Q: What does rigid-ion Morse (force field) give for CaZrTi2O7 [C2, monoclinic] (remark: doubtful: it relaxed to a cell whose proportions differ from the given one's by over 8%)?
A: The minimum optical phonon frequency ω_min at the Γ point (imaginary modes negative) is -55.40 cm⁻¹.

Task: estimate the DFT (r2SCAN) result for Sr2N2Br [C2/c].
Answer: number of electrons in occupied 2p states per N atom 4.0, centre of gravity of the occupied N 2p states with respect to the top of the valence band -4.45 eV, number of electrons in occupied 4p states per Br atom 5.7 and centre of gravity of the occupied Br 4p states with respect to the top of the valence band -5.25 eV

Q: What does DFT (r2SCAN) give for CoPd4Pt5 [P4/mmm, tetragonal]?
A: The average QTAIM charge of Co is 0.65 e, the average QTAIM charge of Pd is 0.12 e and the average QTAIM charge of Pt is -0.23 e.

Task: estimate the DFT (r2SCAN) result for BaAg2Al6 [P4/mmm, tetragonal].
Answer: interband part of Im ε(ω) at a photon energy of 3 eV 12 and interband part of Im ε(ω) at a photon energy of 5 eV 2.3

Task: estimate the DFT (r2SCAN) result for Ag3Mg2PtO6 [C2/m] (remark: without LO-TO splitting).
Answer: maximum zone-center phonon frequency (no LO-TO splitting) 631 cm⁻¹

Task: estimate the r²SCAN+rVV10 result for La4SnBi2Se [P2/m].
Answer: PDOS(EF) of selenium 4p orbitals per eV per atom of Se 0.011

Q: What does DFT (r2SCAN) give for SrRh2(SeO3)4 [P2/m, monoclinic]?
A: The density of states effective mass for electrons is 3.4 m0, the effective DOS Nc (T = 300 K) is 1.6e+20 per cm³, the energy offset of the second conduction band from the first is 0.09 eV, the mh is 3.4 m0, the hole DOS mass mdh is 4.8 m0 and the Nv at 300 K is 2.6e+20 per cm³.

Task: estimate the DFT (r2SCAN) result for La3Cu4Zn4 [Immm].
Answer: energy width ΔE of the hyperbolic window 0.00 eV and average interband contribution to Im(ε) in the 800–2500 nm range 53